Calculated properties

HSE gives HfMo5 [No. 65] a unit cell volume (Z = 2) of 193.9 Å³.
r²SCAN gives HgCdO2 [C2/m] a cell volume of 129.6 Å³ and a number of formula units Z of 2.
r²SCAN predicts that Mg3Ga2O4 [No. 166] has a cell volume V (hexagonal axes, Z = 3) of 323.5 Å³ and a volume per atom of 11.98 Å³.
r²SCAN gives BiTaO4 [C2221] a cell volume (24 atoms) of 433.7 Å³ and a volume per atom of 18.07 Å³.
r²SCAN gives BaCu2O3 [No. 65] a cell volume (Z = 2) of 179.1 Å³ and a volume per atom of 14.93 Å³.
r²SCAN+U gives K2BaMnV2O8 [No. 164] a unit cell volume (Z = 1) of 207.8 Å³.
r²SCAN predicts that MgScZr2N4 [No. 74] has a cell volume V (Z = 4) of 370.6 Å³ and a volume per atom of 11.58 Å³.
r²SCAN predicts that MoAg [No. 129] has a unit cell volume of 66.75 Å³ and a number of formula units Z of 2.
r²SCAN gives kesterite copper zinc germanium sulfide a conventional cell volume (16 atoms) of 296.5 Å³.
TM gives SrSn2Te3 [P-3m1] a unit cell volume (6 atoms) of 199.8 Å³.
r²SCAN+rVV10 predicts that Cr2Te2I [No. 62] has a unit cell volume of 531.6 Å³ and a number of formula units Z of 4.
r²SCAN+SOC gives SrSnF6 [No. 225] a unit cell volume of 671.1 Å³, a number of formula units Z of 4 and a volume per atom of 20.97 Å³.
r²SCAN+D4 gives AgAl [No. 227] a unit-cell volume of 520.6 Å³ and a number of atoms in the cell of 32.
WC gives HgInAs [No. 12] a unit cell volume of 277.1 Å³ and a number of formula units Z of 4.
SevenNet-0 (machine-learned potential) gives Au2In6Pb [No. 164] a conventional cell volume (Z = 2) of 496.6 Å³.
PET-OMAD-S (machine-learned potential) predicts that CaPdZnGa [No. 160] has a conventional cell volume (hexagonal axes) of 241.0 Å³, a number of atoms in the cell of 12 and a volume per atom of 20.08 Å³.
LAK predicts that Si3Ge5 [No. 8] has a cell volume of 362.0 Å³ and a number of formula units Z of 2.
HSE gives BaMg2S3 [C2/m] a unit cell volume (24 atoms) of 536.4 Å³ and a volume per atom of 22.35 Å³.
PET-MAD-S 1.6 (machine-learned potential) gives Ga7AlAs2Sb6 [R3m] a cell volume (hexagonal axes, 48 atoms) of 1317 Å³.
r²SCAN gives rutile tungsten dioxide a unit cell volume (Z = 2) of 65.95 Å³.
PET-MAD-S 1.6 (machine-learned potential) gives Na2RaSnSe4 [I-42m] a unit-cell volume (16 atoms) of 504.3 Å³ and a volume per atom of 31.52 Å³.
r²SCAN predicts that InGa2Ge [R-3m] has a unit-cell volume (hexagonal axes, Z = 3) of 246.8 Å³ and a volume per atom of 20.56 Å³.
r²SCAN predicts that Mg5Pd4Ni [No. 123] has a unit-cell volume of 152.9 Å³ and a number of atoms in the cell of 10.
SevenNet-0 (machine-learned potential) predicts that SrCuIn3 [No. 107] has a volume of the conventional unit cell of 256.3 Å³ and a number of formula units Z of 2.